DFT results

According to r2SCAN meta-GGA, NaSnBrF2 (space group #11) has a calculated minimum direct band gap of 3.67 eV and a calculated band-gap energy (incl. SOC) of 3.54 eV.
At the r2SCAN+rVV10 level, Cu6TiNbTe8 (space group P-4m2) shows a shear elastic modulus of 19.4 GPa, an elastic modulus of 49.1 GPa, a transverse contraction ratio of 0.27, a crystal density of 6.28 g/cm^3, a bulk modulus of 35.1 GPa and a universal anisotropy index A^U of 0.01.
According to r2SCAN meta-GGA, a (11-20)-oriented surface of PuRu3B2 (space group #191) (terminated by 2 Ru over PuRuB2) has a work function Φ of 4.0 eV.
According to strained cells' stresses (r2SCAN+rVV10), ordered CdTe0.2Se0.8 (space group #156) has a P-wave modulus (AMSET input) of 69 GPa.